DFT results

We ran r²SCAN on Al7 N33 Zn2 Zr21 (Cm, #8) and found that its unit-cell volume is 1537 Å³, its number of atoms in the cell is 126 and its volume per atom is 12.20 Å³. When As1 Mn4 Na1 S3 (P4mm, #99) is calculated with r²SCAN, the unit-cell volume is 194.8 Å³ and the number of formula units Z is 1. When N6 Na3 O12 Rh1 (R-3m, #166) is calculated with r²SCAN, the unit-cell volume (hexagonal axes, Z = 3) is 804.5 Å³. When Cu2 S2 Se1 Si1 (Cc, #9) is calculated with SOGGA, the unit-cell volume (Z = 4) is 427.4 Å³.